Computed values

| formula | symmetry | functional | result |
|---|---|---|---|
| Ba2SrCl6 | #189 | DFT-LDA | calculated smallest direct gap 4.208 eV |
| SmCuPb | #194 | r2SCAN meta-GGA | interband ε2 (3 eV) 13; interband ε2 (5 eV) 10 |